First-principles data

1. Cu3BS4 (I-42m): r2SCAN meta-GGA volume of the unit cell 250.7 Å³, number of atoms in the cell 16
2. strontium tin sulfide (SrSnS2) (P4/mmm): DFT (PBEsol) conventional cell volume (4 atoms) 100.9 Å³
3. AgCu2Ti2 (R3m): DFT (PBE) cell volume V (hexagonal axes) 229.8 Å³, number of atoms in the cell 15, volume per atom 15.32 Å³
4. manganese sulfate (Cmcm): r2SCAN0 volume of the conventional unit cell (24 atoms) 287.0 Å³, volume per atom 11.96 Å³
5. sodium silver fluoride (NaAgF4) (Cmc2_1): r2SCAN+rVV10 volume of the unit cell 318.7 Å³, number of formula units Z 4
6. NdB6 (Pm-3m): DFT (PBEsol) conventional cell volume (Z = 1) 69.44 Å³
7. europium titanate (I4/mcm): r2SCAN meta-GGA unit cell volume 235.8 Å³, number of atoms in the cell 20
8. Sc2TlB3 (P-6m2): r2SCAN meta-GGA unit cell volume (Z = 2) 162.7 Å³
9. NiSiP2 (P-4m2): DFT (PBEsol) conventional cell volume (Z = 1) 65.94 Å³
10. indium gallium nitride (InGaN2) (P3m1): DFT (PBE) unit cell volume 55.63 Å³, number of formula units Z 1, volume per atom 13.91 Å³
11. potassium niobate (Pm-3m): DFT (PBE) conventional cell volume 65.43 Å³, number of formula units Z 1, volume per atom 13.09 Å³
12. barium silver copper oxide (BaAgCuO2) (C2/c): r2SCAN meta-GGA cell volume (20 atoms) 349.5 Å³
13. intermetallic Co4Ni5Zn (Cmmm): r2SCAN meta-GGA unit cell volume (20 atoms) 216.4 Å³
14. intermetallic Cu5Pd3Sn3 (Cm): HSE06 hybrid DFT conventional cell volume (22 atoms) 336.1 Å³
15. palladium cobalt boride (PdCoB2) (Pmn2_1): DFT (PBE) unit cell volume 73.71 Å³, number of formula units Z 2, volume per atom 9.214 Å³
16. rock-salt calcium telluride: PET-MAD-S 1.6 (machine-learned potential) unit-cell volume 260.4 Å³, number of atoms in the cell 8
17. Lu(H2PO2)3 (C2/m): r2SCAN meta-GGA cell volume 821.1 Å³, number of atoms in the cell 64
18. Ga6P2As3Sb (P-4m2): DFT (PBEsol) unit-cell volume 272.0 Å³, number of atoms in the cell 12, volume per atom 22.67 Å³
19. BaSrO2 (P4/mmm): DFT (PBEsol) unit cell volume 75.69 Å³, number of atoms in the cell 4
20. Mo6AlGe (Pm-3): HSE06 hybrid DFT volume of the conventional unit cell (Z = 1) 118.9 Å³
21. tantalum niobium germanide (TaNbGe) (Fmmm): HSE06 hybrid DFT volume of the unit cell 402.7 Å³, number of atoms in the cell 24, volume per atom 16.78 Å³
22. indium zirconium chloride (In2ZrCl6) (P-3m1): r2SCAN+rVV10 unit cell volume (9 atoms) 243.7 Å³, volume per atom 27.08 Å³
23. intermetallic MgY4ScRh2 (R-3m): PET-OMat-S (machine-learned potential) unit cell volume (hexagonal axes, 24 atoms) 558.6 Å³
24. Hf2ZrO5Se (P2_1/c): r2SCAN+rVV10 cell volume (Z = 4) 455.4 Å³
25. platinum palladium germanide (PtPdGe2) (Pmn2_1): PET-OMat-S (machine-learned potential) unit cell volume (Z = 2) 134.1 Å³, volume per atom 16.77 Å³
26. C21H14INO2S (P-1): r2SCAN+rVV10 conventional cell volume (80 atoms) 896.0 Å³
27. lead titanium oxide (Pb3Ti2O7) (I4/mmm): DFT (PBEsol) unit cell volume 314.6 Å³, number of atoms in the cell 24, volume per atom 13.11 Å³
28. intermetallic Li2CdPb (Fm-3m): r2SCAN meta-GGA cell volume V (16 atoms) 314.1 Å³
29. intermetallic Mo6AlSn (Pm-3): r2SCAN meta-GGA cell volume V (8 atoms) 127.0 Å³
30. iron tungsten nitride (FeWN2) (P6_3/mmc): DFT (PBE) volume of the conventional unit cell (Z = 2) 78.72 Å³
31. intermetallic NiCuAl3 (R3m): SevenNet-0 (machine-learned potential) unit cell volume (hexagonal axes, Z = 3) 208.4 Å³
32. intermetallic AgCuGa2 (Pmm2): DFT (PBEsol) volume of the unit cell (Z = 1) 60.19 Å³, volume per atom 15.05 Å³